When a (001)-oriented surface of CuZn2GaTe4 (I-42m) (half a layer of Zn termination above 2 Te) is calculated with r²SCAN+rVV10, the surface energy is 0.58 J/m².
We ran mBEEF on a (001)-oriented surface of VO (P4/nmm) (8.9 Å slab) (remark: doubtful) and found that its surface energy is 0.20 J/m².
We ran r²SCAN+D4 on the (11-20) surface of MgAgCl3 (R-3) (13.0 Å film) and found that its surface energy is 0.36 J/m².
When the (113) surface of CaIn4Pb5 (P4/mmm) is calculated with DFT (r2SCAN), the surface energy is 0.40 J/m².
We ran DFT (r2SCAN) on a (112)-oriented surface of MgMoO4 (Cmcm) and found that its surface energy is 0.54 J/m².
When a (001)-oriented surface of AgPtGaO4 (Imma) (half a layer of Ga termination above 2 O) is calculated with DFT (r2SCAN), the surface energy is 1.64 J/m².
When a (100)-oriented surface of ZrWGe (Pnma) (14.0 Å slab) is calculated with SevenNet-0 (machine-learned potential), the surface energy is 2.47 J/m².
We ran r²SCAN+rVV10 on a (001)-oriented surface of Tl5SrTiNbSe8 (P2_12_12) and found that its surface energy is 0.28 J/m².
We ran DFT (r2SCAN) on a (001)-oriented surface of Nb3Au2 (I4/mmm) (Au termination above Nb) and found that its surface energy is 1.62 J/m².
When a (10-10)-oriented surface of LaRh3 (P6_3/mmc) is calculated with DFT (r2SCAN), the surface energy is 1.66 J/m².
When a (100)-oriented surface of Hf2In4Ga (P4/mbm) is calculated with DFT (r2SCAN), the surface energy is 1.28 J/m².
When a (10-10)-oriented surface of Ti3Mo3Ge2Si (P-62m) (6.0 Å slab) is calculated with SevenNet-l3i5 (machine-learned potential), the surface energy is 1.89 J/m².
When a (010)-oriented surface of Sc3AsSe2 (C2/m) (17.2 Å slab) is calculated with DFT-PBEsol, the surface energy is 1.27 J/m².
When a (001)-oriented surface of ScAgSe2 (P2_12_12_1) (6.5 Å slab) is calculated with DFT-PBEsol, the surface energy is 0.41 J/m².
When a (001)-oriented surface of AgAl5Se8 (P-42m) (half a layer of Ag termination above 2 Se) is calculated with r²SCAN+rVV10, the surface energy is 0.37 J/m².
When a (100)-oriented surface of Ta2Be (I4/mcm) is calculated with DFT (r2SCAN), the surface energy is 3.00 J/m².